Crystal & Symmetry & Case & Functional & Remark & Result \\
\hline
SnMgF₆ & #148 & - & r2SCAN & - & C11 53.6 GPa; C12 -19.6 GPa; C13 21.6 GPa; C33 88.2 GPa; C44 47.8 GPa; C14 -21.6 GPa \\
Zr4Fe2N & Fd-3m & dilute Al solute & r2SCAN & it replaces Fe & enthalpy of solution at saturation 0.22 eV; change in volume on solute incorporation 5.1 Å³ per solute atom \\
LaBa₂KF₈ & #119 & - & r2SCAN & - & La–F nearest-neighbor distance 2.45 angstrom; Ba–F nearest-neighbor distance 2.66 angstrom; K–F nearest-neighbor distance 2.72 angstrom \\
Nb₂HfSe₆ & #12 & - & r²SCAN+rVV10 & - & N_5d(EF) of Hf in states/(eV·Hf atom) 0.11; N_4d(EF) of Nb in states/(eV·Nb atom) 0.81; N_4p(EF) of Se in states/(eV·Se atom) 0.14 \\
CdLiKO₂ & #12 & - & r2SCAN & - & electron effective mass m* 0.42 mₑ \\
HgAs₂ & #164 & free holes & r²SCAN with spin–orbit coupling & The undoped crystal's own electrons and holes change the coefficient by 10 μV/K or more up to 10¹⁸ per cm³ at 300 K, up to 10¹⁹ at 600 K and up to 10²⁰ at 900 K, and the second set's often at heavier doping and lower temperature too. Those values, of which some even have their sign reversed, hang on the gap, and on giving electrons and holes the same relaxation time. r2SCAN usually makes a gap too narrow. HSE06 gives these bands a gap of 0.26 eV & maximum PF/τ at room temperature 9.9 ×10¹⁰ W/(m K² s); maximum PF/τ at 600 K 23 ×10¹⁰ W/(m K² s); maximum PF/τ at 900 K 34 ×10¹⁰ W/(m K² s) \\
SrMn2Sb2 & P-3m1 & - & PBEsol & not the ground state & lowest ω_opt(Γ) (< 0 if imaginary) 30.87 cm⁻¹ \\
In₂Mg₆N & #225 & - & PET-OMAD-S (machine-learned potential) & - & Voigt–Reuss–Hill shear modulus 24.97 GPa; VRH-averaged elastic modulus E 64.21 GPa; elastic tensor component C11 74.44 GPa; elastic tensor component C12 37.73 GPa; elastic tensor component C44 30.69 GPa; ν (Hill average) 0.286 \\